## FeF3 (Pm-3m)
hybrid DFT (HSE06) results
optical dielectric constant: 2.45
refractive index n: 1.57
birefringence: 0.000
sub-gap reflectivity R: 0.049
electronic polarizability αe: 4.46 Å³ per formula unit
expt.: FeF3 (rhombohedral, R-3c): refractive index = 1.54 (single crystal, at 525 nm)

## TlInSe2(211)/monoclinic Ga2O3(100) heterojunction
r2SCAN+rVV10 with HSE06 band edges results
VBO (TlInSe2 relative to Ga2O3): 3.25 eV

## ScRhAu4 (C2/m)
DFT (r2SCAN) results
Sc 3d projected DOS at the Fermi level (states/eV per Sc atom): 0.65
Rh 4d projected DOS at the Fermi level (states/eV per Rh atom): 1.17
Au 5d projected DOS at the Fermi level (states/eV per Au atom): 0.11

## AgWSbO6 (P-31c), T/K = 600
DFT (r2SCAN) results
κ-weighted median phonon group velocity for transport along the most conductive direction: 1.9 km s⁻¹
median lifetime of heat-carrying phonons along the direction of highest thermal conductivity: 1.7 ps

## NdIr2B2 (Fddd)
DFT (r2SCAN) results
elastic stiffness constant C44: 46.4 GPa
elastic stiffness constant C55: 104 GPa
elastic stiffness constant C66: 65.6 GPa

## umbite-type K2TiSi3O9·H2O
DFT (r2SCAN) results
linear pressure coefficient of Eg: 35.6 meV/GPa
computed change in band gap per unit volumetric strain: -2.00 eV
computed change in the smallest direct energy gap per unit volumetric strain: -2.02 eV
bulk modulus B: 56.3 GPa

## sinoite (Si2N2O), F-O pair (F_O–O_N)
hybrid DFT (HSE06) results
metastable charge-state transition level (1−/2−) referenced to the VBM: 4.87 eV
metastable charge-state transition level (1−/2−) under the CBM: 1.74 eV

## In3P2 (P-3m1)
r2SCAN+SOC results
volume per atom: 24.6 Å3/atom

## AgCdGaSiP2S2 (P-42_1m)
DFT (r2SCAN) results
magnetic moment per atom: 0.00 Bohr magnetons per atom

## ZrCu2Si2 (I4/mmm)
PET-OMat-S (machine-learned potential) results
volume per atom: 14.5 Å3/atom

## CuBC4N4 (P-43m)
evGW0@PBEsol results
computed minimum vertical band gap: 5.911 eV

## LiBaGdS3 (Cmcm)
r2SCAN shifted to the HSE06 gap results
refractive index n (λ → ∞): 2.27
optical dielectric constant: 5.13
refractive index at 589 nm: 2.38
zero-frequency electronic birefringence Δn(0): 0.063
birefringence at a wavelength of 589 nm: 0.080
V-number: 15